- Zr3S4Te2 [P3m1], external pressure of 3 GPa: r2SCAN+D3(BJ) volumetric strain -7.205 %
- Ga5Al2P3Sb4 [R3m], at 1.5 GPa: r2SCAN meta-GGA volumetric strain -2.204 %